DFT results

- Sn2S3Se (Cm, #8): PET-OMAD-S+D3(BJ) (machine-learned potential) unit cell volume 260.6 Å³, number of formula units Z 2
- SrCaMg4Al2Sn2 (Amm2): HSE06 hybrid DFT unit cell volume 520.7 Å³, number of formula units Z 2
- Ca2Zn3InAl4 (P-4m2, #115): r2SCAN meta-GGA unit cell volume 202.3 Å³, number of formula units Z 1
- InBPAs (R3m, #160): DFT (PBEsol) unit cell volume (hexagonal axes, Z = 3) 213.3 Å³